First-principles data

Y2Rh3In (P-3m1) was studied in r²SCAN, where its volume of the unit cell equals 223.4 Å³ and its number of formula units Z equals 2.

A15 Nb3Pt was studied in r2SCAN+rVV10, where its volume of the unit cell equals 139.3 Å³, its number of formula units Z equals 2 and its volume per atom equals 17.42 Å³.

Within r²SCAN, Heusler LiAg2Sn is found to have a volume of the unit cell (Z = 4) of 289.9 Å³.

Within PET-OMat-S (machine-learned potential), CSi7 (R-3m, rhombohedral) is found to have a volume of the unit cell (hexagonal axes, Z = 6) of 897.1 Å³.